DFT results

r2SCAN+rVV10 run on IK2ORb in P4/mmm, No. 123 finished: magnetic moment = 0.00 μB per formula unit